Calculated properties

Task: estimate the r2SCANh result for LiH in Fm-3m.
Answer: elastic constant C33 84.1 GPa, elastic constant C44 52.1 GPa and elastic constant C66 52.1 GPa
As measured, it has a C44 of 46.37 GPa (single crystal, 298 K, 7Li isotope, adiabatic).

Task: estimate the HSE06 result for NiSi2 in Fm-3m.
Answer: lowest optical phonon at the zone centre (negative if imaginary) 312.1 cm⁻¹

Task: estimate the r2SCAN+rVV10 with HSE06 band edges result for a vacancy on the barium sublattice (V_Ba) in orthorhombic Ba3Sb2O in Pbam (4g (0.03, 0.17, 0), in the defect's most favourable growth limit) (remark: further charges may be stable).
Answer: formation energy with Fermi level in mid gap 1.34 eV

Q: What does r2SCAN give for tetragonal GeSiO4 in I-4?
A: The mean on site force constant (Ge) is 646 N/m, the mean on site force constant (Si) is 759 N/m and the mean on site force constant (O) is 367 N/m.

Q: What does HSE06 give for orthorhombic RuCuP in Pmn2_1?
A: The calculated band gap is 0.00 eV.

Task: estimate the r2SCAN result for orthorhombic TlPbAlF6 in Imma.
Answer: electron density of states mass 0.92 m_e, effective density of conduction states at 300 K 2.2e+19 per cm³, distance to the next conduction band 0.28 eV, hole mass 3.4 m_e, hole density of states mass 7.2 m_e and effective density of valence states at 300 K 4.8e+20 per cm³

Task: estimate the HSE06 + spin-orbit coupling result for electrons in monoclinic Ag2HgGeTe3Se in Cm.
Answer: Seebeck coefficient at 900 K (doping 1e+18 per cm³) -226 μV/K, Seebeck coefficient at 900 K (doping 1e+19 per cm³) -270 μV/K and Seebeck coefficient at 900 K (doping 1e+20 per cm³) -151 μV/K

Task: estimate the r2SCAN shifted to the HSE06 gap result for monoclinic Ti2RhIrAs2 in Pm.
Answer: refractive index at long wavelengths 3.86, electronic permittivity 14.9, refractive index at 589 nm 4.62, birefringence at long wavelengths 0.002, birefringence at 589 nm 0.008 and onset of direct absorption at 1 per μm 2.17 eV